Simulation summary

## CaMgSe₂ (space group R-3m), for T = 300 K
r²SCAN results
frequency below which phonons contribute 50% of κ_L: 87 cm-1
frequency below which phonons contribute 90% of κ_L: 149 cm-1

## Sc2Mg2AuCd3 (space group P-4m2)
r²SCAN results
spectral reflectance R(λ) at 450 nm: 46 %
spectral reflectance R(λ) at 550 nm: 38 %
spectral reflectance R(λ) at 633 nm: 48 %
spectral reflectance R(λ) at 650 nm: 51 %

## Li₃H₃N₂ (space group Pm)
GGA-PBEsol results
calculated widest gap in the density of states around E_F: 1.871 eV
calculated highest occupied to lowest unoccupied eigenvalue gap: 1.871 eV

## Sr₂ZnN₂(001) (I4/mmm) covered by Ca₃Ti₂O₇(100) (Cmc2₁)
r²SCAN+rVV10 results
ideal work of separation (W_sep): 1.87 J/m2
shortest distance across the interface: 2.33 Å
potential step due to the interface dipole: 0.97 eV

## HfIr4Zn2Sn (space group P4/mmm)
r²SCAN results
electronic DOS at the Fermi energy: 0.25 per eV per atom

## Cs₄PbNp₃O₁₂ (space group Im-3m)
r²SCAN results
m*_DOS (electrons): 6.7 mₑ
CB effective density of states at 300 K: 4.4e+20 per cm³
ΔE to next CB (same spin): 0.00 eV
m*_DOS,h: 44 mₑ
effective valence band density of states (300 K): 7.2e+21 per cm³
VB1–VB2 splitting in the spin channel of the VBM: 0.00 eV

## Ti₂Cr₃Fe (space group R-3m)
r²SCAN results
net spin moment: 0.3 μ_B/atom

## Ba3Al2P4 (space group C2/c), holes
r²SCAN+SOC results
maximum PF/τ at 300 K: 7.7 ×10¹⁰ W/(m K² s)
maximum PF/τ at 600 K: 19 ×10¹⁰ W/(m K² s)
maximum PF/τ at 900 K: 27 ×10¹⁰ W/(m K² s)

## BaWTeO₅F₂ (space group P2₁/c), for T = 300 K
r²SCAN results
median v_g (heat carriers, highest-κ direction): 1.3 km/s
median phonon scattering time for heat-carrying modes in the direction of best heat conduction: 3.0 ps

## Cs₁₀AsPS₈Cl₄ (space group Imm2)
HSEsol results
calculated band gap including spin-orbit coupling: 3.32 eV
mass per unit volume: 3.31 g/cm3
energy above the convex hull of competing phases: 56 meV/atom

## La₂Pt₃Ge (space group Pmm2)
r²SCAN results
atomic volume: 23 Å^3/atom

## rubidium molybdenyl iodate (RbMoO₃(IO₃)) (space group Pna2₁), substitutional S impurity at the O site, 4a site (0.22, 0.39, 0.68), in equilibrium with the host's decomposition products
r²SCAN with HSE06 band edges results
remark: further charges may be stable
defect formation energy E^f for a mid-gap Fermi level: 8.59 eV

## SrIn₄ (space group C2/m)
r²SCAN results
occupation n_5s per In atom: 1.2
In 5s-band center vs. E_F (occupied states): -5.68 eV
occupation n_5p per In atom: 2.2
In 5p-band center vs. E_F (occupied states): -2.90 eV

## VFe₂Pd (space group P4/mmm)
r²SCAN results
electronic DOS at the Fermi energy: 0.56 per eV per atom

## belovite-type NaSr₃Gd(PO₄)₃F
r²SCAN results
rms atomic displacement of sodium per Cartesian direction at 298 K: 0.124 Å
rms atomic displacement of strontium per Cartesian direction at 298 K: 0.087 Å
rms atomic displacement of gadolinium per Cartesian direction at 298 K: 0.071 Å
rms atomic displacement of phosphorus per Cartesian direction at 298 K: 0.072 Å
rms atomic displacement of oxygen per Cartesian direction at 298 K: 0.101 Å
rms atomic displacement of fluorine per Cartesian direction at 298 K: 0.136 Å

## YTiCo (space group P4/nmm)
r²SCAN results
spectral reflectance R(λ) at 450 nm: 55 %
spectral reflectance R(λ) at 550 nm: 43 %
spectral reflectance R(λ) at 633 nm: 53 %
spectral reflectance R(λ) at 650 nm: 54 %